According to DFT (LDA), Ca3Al2As4 (C2/c) has a unit cell volume of 826.5 Å³ and a number of formula units Z of 4.
At the DFT-r2SCAN level, Y3Ag2Al (P4/mmm) shows a unit cell volume (Z = 1) of 142.5 Å³.
According to DFT-r2SCAN, LiTi2B5C (Amm2) has a cell volume V (18 atoms) of 148.0 Å³.
According to DFT-r2SCAN, Sr2PdAg (Fm-3m) has a unit cell volume (16 atoms) of 437.4 Å³.
According to DFT-r2SCAN, ordered CsCaCl1.5Br1.5 (Pmm2) has a conventional cell volume of 344.5 Å³, a number of atoms in the cell of 10 and a volume per atom of 34.45 Å³.
According to DFT-r2SCAN, CoRh (P4/mmm) has a volume of the conventional unit cell of 25.48 Å³ and a number of formula units Z of 1.
According to B3LYP, RbBO2 (R-3c) has a volume of the conventional unit cell (hexagonal axes, 72 atoms) of 1231 Å³.
According to SevenNet-0 (machine-learned potential), BaMg4GeSi2 (P4/mmm) has a cell volume V of 187.2 Å³ and a number of formula units Z of 1.
At the DFT-PBEsol level, Na2Mn3TaO8 (R-3m) (remark: not the ground state) shows a unit cell volume (hexagonal axes) of 497.2 Å³ and a number of formula units Z of 3.
At the PET-OMat-S (machine-learned potential) level, W4Mo4Cr (Fmmm) shows a volume of the unit cell of 560.0 Å³ and a number of atoms in the cell of 36.
According to MACE-MPA-0 (machine-learned potential), V10Ru (C2/m) has a volume of the conventional unit cell (22 atoms) of 295.5 Å³ and a volume per atom of 13.43 Å³.
At the PET-OMAD-S (machine-learned potential) level, GaYN2 (P3m1) shows a cell volume (Z = 3) of 175.0 Å³.
According to r2SCAN+D3(BJ), Cd2FeO3Cl (P4/nmm) has a unit-cell volume of 192.6 Å³ and a number of formula units Z of 2.
At the DFT-PBE level, breithauptite (NiSb) (P63/mmc) shows a unit cell volume (4 atoms) of 70.25 Å³.
At the r2SCAN+D3(BJ) level, SnS2 (P4_2/nmc) shows a unit cell volume (6 atoms) of 155.3 Å³.
At the DFT (LDA) level, CdGa7 (Fm-3m) shows a volume of the conventional unit cell (32 atoms) of 570.1 Å³ and a volume per atom of 17.82 Å³.
At the r2SCAN+rVV10 level, GeIr2O7 (P2_1/c) shows a conventional cell volume of 420.4 Å³ and a number of atoms in the cell of 40.
According to rev-vdW-DF2, Mo2V2STe7 (P3m1) has a cell volume V of 290.1 Å³ and a number of atoms in the cell of 12.
At the PET-MAD-S 1.6 (machine-learned potential) level, ZrHf2C2 (Immm) shows a unit cell volume (10 atoms) of 151.8 Å³.
At the DFT (LDA) level, ordered Rb0.5K0.5ZnP (P-3m1) shows a volume of the unit cell (6 atoms) of 142.0 Å³.
At the DFT-PBEsol level, SrAg2Sn2 (I4/mmm) shows a volume of the conventional unit cell of 248.6 Å³ and a number of atoms in the cell of 10.
At the MACE-MPA-0 (machine-learned potential) level, LiNbSe3 (R3c) shows a unit cell volume (hexagonal axes) of 687.3 Å³ and a number of formula units Z of 6.
According to DFT-PBE, BiInS2Te (Imm2) has a unit-cell volume of 784.9 Å³ and a number of atoms in the cell of 20.
At the DFT (LDA) level, h-BN (P6_3/mmc) shows a conventional cell volume of 35.13 Å³ and a number of formula units Z of 2.
According to DFT-PBEsol, AcRuH3 (Pm-3m) has a unit-cell volume of 56.50 Å³ and a number of formula units Z of 1.
According to r2SCAN+rVV10, HoInTe2 (R-3m) has a unit cell volume (hexagonal axes, Z = 3) of 394.0 Å³ and a volume per atom of 32.83 Å³.
At the r2SCAN+rVV10 level, Al8Sn (I4/mmm) shows a volume of the unit cell (18 atoms) of 307.8 Å³.
At the PBE+D2 level, rock-salt MgTe shows a unit cell volume of 209.6 Å³ and a number of atoms in the cell of 8.
According to DFT-PBEsol, Sr3Ti2O6 (I4/mmm) has a conventional cell volume (22 atoms) of 300.6 Å³ and a volume per atom of 13.66 Å³.
According to DFT-r2SCAN, Ra3FeO5 (Ibam) has a volume of the conventional unit cell of 675.0 Å³ and a number of formula units Z of 4.
At the GFN1-xTB (tight binding) level, ordered ZrSe0.25S0.75 (I4mm) shows a unit-cell volume (16 atoms) of 327.7 Å³.
At the PET-MAD-S 1.6 (machine-learned potential) level, Sn7Se5Te2 (R-3m) shows a volume of the unit cell (hexagonal axes) of 1210 Å³ and a number of atoms in the cell of 42.